DFT results

We ran DFT-LDA on VSSe (No. 156) and found that its total magnetic moment is 0.53 μB/formula unit. When RaSeCl6 (R-3m) is calculated with r²SCAN+rVV10, the total magnetic moment is 0.00 μB/formula unit. We ran DFT (r2SCAN) on Sr3Pt3P8 (No. 217) and found that its total magnetic moment is 0.00 μB/formula unit. We ran r²SCAN+U on Na2Ce(CO3)(PO4) (P21/m) and found that its total magnetic moment is 1.00 μB/formula unit. When NiV2O6 (No. 38) is calculated with r²SCAN+U, the total magnetic moment is 0.00 μB/formula unit. We ran hybrid DFT (HSE06) on NpAs2 (P4/nmm) (remark: other calculations of this phase find no net moment) and found that its total magnetic moment is 3.07 μB/formula unit. We ran r²SCAN+rVV10 on AgZnInTe3 (No. 122) and found that its total magnetic moment is 0.00 μB/formula unit. We ran DFT (r2SCAN) on PbGe5O12 (P2) and found that its total magnetic moment is 0.00 μB/formula unit. We ran OFR2 on Co2FeSi (Fm-3m) and found that its total magnetic moment is 5.69 μB/formula unit. When Sr2IrH5 (I4mm) is calculated with DFT (r2SCAN), the total magnetic moment is 0.00 μB/formula unit. We ran DFT (r2SCAN) on CaNi2Cd2Zn (P6/mmm) and found that its total magnetic moment is 0.00 μB/formula unit. When NbFeCoSi (F-43m) is calculated with rSCAN (remark: another spin order may be lower), the total magnetic moment is 2.00 μB/formula unit.